| Compound | Space group | Functional | Average effective mass of holes [mₑ] |
|---|---|---|---|
| CsMnP | P4/nmm, tetragonal | r2SCAN+rVV10, averaged at 300 K | 0.87 |
| Ga3AsS2 | P3m1 | r2SCAN, averaged at 300 K | 0.54 |
| KFeSe<sub>2</sub> | C2/c, monoclinic | r2SCAN, averaged at 300 K | 1.15 |
| TlSbS<sub>2</sub> | R3, rhombohedral | r2SCAN, averaged at 300 K | 0.82 |
| KCu<sub>2</sub>TaSe<sub>4</sub> | Ama2, orthorhombic | r2SCAN+rVV10, averaged at 300 K | 1.20 |
| MnSbSe<sub>2</sub>Cl | C2/m, monoclinic | r2SCAN+rVV10, averaged at 300 K | 0.71 |
| Hg<sub>2</sub>GeSe<sub>4</sub> | I-42m, tetragonal | r2SCAN+rVV10, averaged at 300 K | 0.70 |
| BaGeN<sub>2</sub> | I-42d, tetragonal | r2SCAN, averaged at 300 K | 1.33 |